DFT results

Task: estimate the r2SCAN+U result for MnGaAlO4 (Cmcm).
Answer: isochoric specific heat capacity (298 K) 0.588 kJ/(kg K)

Q: What does r2SCAN+rVV10 give for Co(C2H8N2)(C2O4) (P-1)?
A: The isochoric specific heat capacity (298 K) is 0.944 kJ/(kg K).

Q: What does DFT-r2SCAN give for AgCu2VSe4 (P-42m, No. 111)?
A: The isochoric specific heat capacity (298 K) is 0.311 kJ/(kg K).

Q: What does DFT-r2SCAN give for LiNd2HO3 (Immm)?
A: The isochoric specific heat capacity (298 K) is 0.368 kJ/(kg K).

Q: What does r2SCAN+rVV10 give for BaSm2S4 (Pnma)?
A: The isochoric specific heat capacity (298 K) is 0.289 kJ/(kg K).

Task: estimate the DFT-r2SCAN result for AgZnF5 (P-1).
Answer: isochoric specific heat capacity (298 K) 0.556 kJ/(kg K)

Q: What does r2SCAN+rVV10 give for CaBiSe2F (P4/nmm, No. 129)?
A: The isochoric specific heat capacity (298 K) is 0.278 kJ/(kg K).

Task: estimate the r2SCAN+rVV10 result for SnSbBS4 (P21, No. 4).
Answer: isochoric specific heat capacity (298 K) 0.390 kJ/(kg K)

Task: estimate the DFT-r2SCAN result for BaV2SiO8 (P-3).
Answer: isochoric specific heat capacity (298 K) 0.529 kJ/(kg K)

Q: What does DFT-r2SCAN give for CuAl2Si2O7F2 (Pnma)?
A: The isochoric specific heat capacity (298 K) is 0.696 kJ/(kg K).

Q: What does r2SCAN+rVV10 give for RuC4O4F6 (P-1)?
A: The isochoric specific heat capacity (298 K) is 0.680 kJ/(kg K).

Q: What does r2SCAN+rVV10 give for ordered Ga0.5Al0.5Sb (R3m, No. 160)?
A: The isochoric specific heat capacity (298 K) is 0.272 kJ/(kg K).

Task: estimate the DFT-r2SCAN result for Na2CuSbS3 (P21/c, No. 14).
Answer: isochoric specific heat capacity (298 K) 0.499 kJ/(kg K)

Task: estimate the DFT-r2SCAN result for Lu2(SO4)3 (R-3c, No. 167).
Answer: isochoric specific heat capacity (298 K) 0.431 kJ/(kg K)

Q: What does DFT-r2SCAN give for BaZnBe2(BO3)2F2 (P-3)?
A: The isochoric specific heat capacity (298 K) is 0.585 kJ/(kg K).

Q: What does DFT-r2SCAN give for CaBiO3 (R3, No. 146)?
A: The isochoric specific heat capacity (298 K) is 0.348 kJ/(kg K).